Computed values

Calculations on AgTa3O8 (P21/c) (temperature: 300, mass of: Ag, mass: 23.0) with Boltzmann equation in r2SCAN, with Ag's mass set to 23 yield a share of the lattice thermal conductivity that is tunnelling between modes at 300 K by the Boltzmann equation in r2SCAN, with one element's mass changed of 22.15 %, a share of the heat-carrying phonons' scattering that is by four-phonon collisions at 300 K by the Boltzmann equation in r2SCAN, with one element's mass changed of 4.8 %, a free path beyond which half of the heat is carried at 300 K by the Boltzmann equation in r2SCAN, with one element's mass changed of 24.5 nm, a lattice thermal conductivity along a at 300 K by the Boltzmann equation in r2SCAN, with one element's mass changed of 2.40 W/(m K), a lattice thermal conductivity along b at 300 K by the Boltzmann equation in r2SCAN, with one element's mass changed of 3.87 W/(m K) and a lattice thermal conductivity along c at 300 K by the Boltzmann equation in r2SCAN, with one element's mass changed of 2.12 W/(m K).
With Boltzmann equation in r2SCAN+rVV10, with I's mass set to 35.5, we obtain for rhombohedral MgIn₂Se₂I₂ (R-3m, No. 166) (temperature: 300, mass of: I, mass: 35.5) a share of the lattice thermal conductivity that is tunnelling between modes at 300 K by the Boltzmann equation in r2SCAN, with one element's mass changed of 1.00 %, a share of the heat-carrying phonons' scattering that is by four-phonon collisions at 300 K by the Boltzmann equation in r2SCAN, with one element's mass changed of 11.0 %, a free path beyond which half of the heat is carried at 300 K by the Boltzmann equation in r2SCAN, with one element's mass changed of 33.3 nm, a lattice thermal conductivity along a at 300 K by the Boltzmann equation in r2SCAN, with one element's mass changed of 7.59 W/(m K), a lattice thermal conductivity along b at 300 K by the Boltzmann equation in r2SCAN, with one element's mass changed of 7.59 W/(m K) and a lattice thermal conductivity along c at 300 K by the Boltzmann equation in r2SCAN, with one element's mass changed of 0.57 W/(m K).
With Boltzmann equation in r2SCAN, with La's mass set to 50, we obtain for cubic BaLaAlGeO₆ (F-43m, No. 216) (temperature: 300, mass of: La, mass: 50.0) a share of the lattice thermal conductivity that is tunnelling between modes at 300 K by the Boltzmann equation in r2SCAN, with one element's mass changed of 14.32 %, a share of the heat-carrying phonons' scattering that is by four-phonon collisions at 300 K by the Boltzmann equation in r2SCAN, with one element's mass changed of 25.5 %, a free path beyond which half of the heat is carried at 300 K by the Boltzmann equation in r2SCAN, with one element's mass changed of 5.7 nm, a lattice thermal conductivity along a at 300 K by the Boltzmann equation in r2SCAN, with one element's mass changed of 4.15 W/(m K), a lattice thermal conductivity along b at 300 K by the Boltzmann equation in r2SCAN, with one element's mass changed of 4.15 W/(m K) and a lattice thermal conductivity along c at 300 K by the Boltzmann equation in r2SCAN, with one element's mass changed of 4.15 W/(m K).